Task: estimate the r²SCAN result for ScAl18N17 [P3m1].
Answer: width of the clear window above the lowest plasmon 0.00 eV, width of the hyperbolic range of photon energy 0.79 eV, chroma C* 6, lightness L* 43, redness a* -3 and yellowness b* 5

Q: What does r²SCAN give for Ba3LaSn4O12 [Im-3m]?
A: The width of the clear window above the lowest plasmon is 3.01 eV, the width of the hyperbolic range of photon energy is 0.00 eV, the chroma C* is 15, the lightness L* is 25, the redness a* is -4 and the yellowness b* is -14.